Calculated properties

Q: What does r2SCAN with HSE06 band edges give for a Ti-site vacancy (VTi) in Ti$_{2}$Ni$_{2}$GaSb in I-42d (remark: further charges may be stable)?
A: The transition level ε(0/1-) measured from the VBM is 0.39 eV, the transition level ε(0/1-) measured down from the CBM is 0.32 eV, the transition level ε(1-/2-) measured from the VBM is 0.54 eV, the transition level ε(1-/2-) measured down from the CBM is 0.17 eV, the transition level ε(2-/3-) measured from the VBM is 0.61 eV and the transition level ε(2-/3-) measured down from the CBM is 0.10 eV.